{"compound": "Mo₄Ru₂Nb₃", "space_group": "P3̄m1", "method": "PBEsol", "cell volume (9 atoms) [Å³]": 139.8, "volume per atom [Å³]": 15.53}
{"compound": "Ti₂BiLiO₆", "space_group": "P4mm", "method": "r2SCAN", "cell volume [Å³]": 126.9, "number of atoms in the cell": 10, "volume per atom [Å³]": 12.69}
{"compound": "TaNaAgLiTe₄", "space_group": "P222", "method": "r2SCAN", "cell volume [Å³]": 321.6, "number of formula units Z": 1, "volume per atom [Å³]": 40.20}
{"compound": "Rb3Au6Hg", "space_group": "Cmmm", "method": "r2SCAN", "cell volume [Å³]": 563.8, "number of formula units Z": 2, "volume per atom [Å³]": 28.19}
{"compound": "NH₄BF₄", "space_group": "F4̄3m", "method": "r2SCAN+rVV10", "cell volume (40 atoms) [Å³]": 371.6}
{"compound": "ZnRhSb", "space_group": "F4̄3m", "method": "r2SCAN+rVV10", "cell volume (Z = 4) [Å³]": 221.8}
{"compound": "Al₂VHf", "space_group": "I4/mmm", "method": "HSE06", "cell volume (8 atoms) [Å³]": 131.4}
{"compound": "AuPd₈Ge₂", "space_group": "C2/m", "method": "r2SCAN", "cell volume (22 atoms) [Å³]": 336.4}
{"compound": "PdPtF₈", "space_group": "C2", "method": "RPBE", "cell volume (Z = 2) [Å³]": 274.7}
{"compound": "TaCuSe₂", "space_group": "P6₃mc", "method": "r2SCAN", "cell volume [Å³]": 149.3, "number of formula units Z": 2}
{"compound": "Pd₃ZrMg₂", "space_group": "P3̄m1", "method": "r2SCAN", "cell volume (Z = 2) [Å³]": 202.6}
{"compound": "dhcp palladium", "space_group": "P6₃/mmc", "method": "optB88-vdW", "cell volume [Å³]": 61.98, "number of atoms in the cell": 4}
{"compound": "lanthanum oxysulphate (La₂O₂(SO₄))", "space_group": "C2/c", "method": "PBE0", "cell volume (36 atoms) [Å³]": 495.0}
{"compound": "Zr₃HfS₈", "space_group": "P4̄m2", "method": "SevenNet-0 (machine-learned potential)", "cell volume (12 atoms) [Å³]": 248.4, "volume per atom [Å³]": 20.70}
{"compound": "CaMg2In2N4", "space_group": "Cm", "method": "PBEsol", "cell volume [Å³]": 257.6, "number of atoms in the cell": 18}
{"compound": "Sn₂CdNiU₂", "space_group": "P6̄m2", "method": "r2SCAN", "remark": "doubtful", "cell volume (6 atoms) [Å³]": 129.4}
{"compound": "IrBaAs", "space_group": "P2₁3", "method": "r2SCAN", "cell volume [Å³]": 300.4, "number of formula units Z": 4}
{"compound": "Al₄Co₆NbTa", "space_group": "I4/mmm", "method": "HSE06", "cell volume [Å³]": 287.1, "number of formula units Z": 2}
{"compound": "BeBO2F", "space_group": "P21", "method": "PBE", "cell volume [Å³]": 88.80, "number of formula units Z": 2, "volume per atom [Å³]": 8.880}
{"compound": "In3Ga2P3Sb2", "space_group": "R3m", "method": "PET-OMat-S+D3(BJ) (machine-learned potential)", "cell volume (hexagonal axes, 30 atoms) [Å³]": 800.8}
{"compound": "Ru₂SrGeP", "space_group": "I4mm", "method": "HSE06", "cell volume (Z = 2) [Å³]": 182.0}
{"compound": "PdLi₂H₄", "space_group": "Cmce", "method": "r2SCAN", "cell volume (Z = 4) [Å³]": 244.7, "volume per atom [Å³]": 8.740}
{"compound": "Al₃Cd₄AgBa₂", "space_group": "P4̄m2", "method": "r2SCAN", "cell volume [Å³]": 261.2, "number of atoms in the cell": 10}
{"compound": "NiCaSi", "space_group": "Pnma", "method": "PBE", "cell volume (Z = 4) [Å³]": 207.1}